DFT results

Pr2ThS5 [#62], for T = 600 K; r2SCAN; intragranular κ_lat along the a axis (grain size 100 nm) 0.93 W/(m·K); b-axis κ_ph within one 100 nm crystallite 1.2 W/(m·K); κ_L along c in a single 100 nm grain 1.1 W/(m·K)
MnCrF6 [#148]; PBEsol; N(E) within ~0.2 eV of E_F 0.686 states/eV per atom; near-E_F spin polarization 100 %; maximum atom-resolved spin moment 3.885 Bohr magnetons
YS2Br2 [#2]; HSE06; calculated bandgap 2.40 eV
Na2InCrO4 [#10]; r2SCAN+U; mean atoms-in-molecules (AIM) charge on Na 0.86 e; mean atoms-in-molecules (AIM) charge on In 1.88 e; mean atoms-in-molecules (AIM) charge on Cr 1.83 e; mean atoms-in-molecules (AIM) charge on O -1.36 e
tantalum monoboride on top of silicon(100); r2SCAN; interfacial energy 2.05 J/m^2
Co4Al5Si [#12]; r2SCAN; volume-specific absorption cross-section σ_abs/V of a small sphere in H₂O (400–700 nm) 24 μm²/μm³; volume-specific absorption cross-section σ_abs/V of a small sphere in H₂O (700–1350 nm) 6.6 μm²/μm³
AgScCr2O8·2H2O [#2]; r2SCAN+SOC (remark: The undoped crystal's own electrons and holes change the coefficient by 10 μV/K or more up to 10¹⁸ per cm³ at 900 K, and the second set's often at heavier doping and lower temperature too. Those values hang on the gap, and on giving electrons and holes the same relaxation time. r2SCAN usually makes a gap too narrow. HSE06 gives these bands a gap of 2.81 eV; The holes are so heavy that they may hop rather than move in bands, which the calculation assumes); intrinsic conductivity per unit relaxation time (σ/τ) along the best-conducting principal axis at T = 900 K 0.00040 ×10¹⁸ per Ω m s; electrical conductivity divided by relaxation time (undoped, second-best conducting axis, 900 K) 0.00017 ×10¹⁸ per Ω m s; σ/τ (no doping, third principal direction, T = 900 K) 0.00016 ×10¹⁸ per Ω m s
cubic lead titanate (100) with a cubic thorium mononitride (100) overlayer; r2SCAN+rVV10 with HSE06 band edges (remark: this method failed a lab check: a barrier's change between two metals on one substrate); n-type barrier height 0.167 eV; p-type barrier height 2.54 eV
titanium dioxide (112) [I4_1/amd] with a monoclinic Ta2Te3(20-1) overlayer; r2SCAN+rVV10 with HSE06 band edges (remark: this method failed a lab check: a barrier's change between two metals on one substrate); n-type barrier height 0.33 eV; p-type barrier height 3.26 eV
Mn2FeIr2CoGa2 [#115]; HISS; maximum atom-resolved spin moment 4.150 Bohr magnetons
Zn2GeSe4 [I-42m]; a model fitted to full electron-phonon transport (PBEsol, on bands fitted to HSE06's, with spin-orbit coupling); p-type PF_max (averaged over directions, model fitted to full electron-phonon matrix elements) 8.6 μW/(cm K²)
Lu2GaTe [#166]; optB88-vdW; cell volume per atom 25.9 A^3/atom
K3TmSb2O6 [#164]; r2SCAN; mean atoms-in-molecules (AIM) charge on K 0.83 e; mean atoms-in-molecules (AIM) charge on Tm 2.25 e; mean atoms-in-molecules (AIM) charge on Sb 1.73 e; mean atoms-in-molecules (AIM) charge on O -1.37 e
NaMg3(HAsO4)2(AsO4) [#15]; r2SCAN; elastic stiffness constant C46 7.1 GPa
AgFe(CO3)2 [#148]; r2SCAN+U; average iron spin moment with its induced spin polarisation included 5 Bohr magnetons
MnGa [#198], under an applied pressure of 15 GPa; r2SCAN (remark: without LO-TO splitting); highest phonon wavenumber at q = 0 (without LO–TO splitting) 312 cm^-1
YNi2Si [#62]; r2SCAN; bulk modulus K 138 GPa
ordered Sc0.5In0.25Al0.25N [#166], biaxial ε_∥ = +0.75%, (0001) plane; HSE06; calculated bandgap 2.54 eV
C36H28Fe3N10S2 [#2]; r2SCAN+rVV10; convex hull distance ΔE_hull 266 meV/atom; energy of cohesion 5.15 eV per atom; density 1.72 g/cm^3
Ru2Al9 [P21/c]; r2SCAN; elastic stiffness constant C46 -4.9 GPa
K2Ge4O7 [#164]; r2SCAN; heat of formation -1.79 eV per atom
1T-PdS2; LDA; N(E) within ~0.2 eV of E_F 0.334 states/eV per atom; mean Fermi speed 4.076 10⁵ m/s
Ca2FePt2 [Immm]; r2SCAN; minimum iron–platinum bond distance d_min 2.55 Å; minimum calcium–platinum bond distance d_min 3.02 Å
URhGa5(1 1 2) [#123], terminated by 2 Ga over URhGa; r2SCAN; m_loc of the uppermost U sites 2.41 Bohr magnetons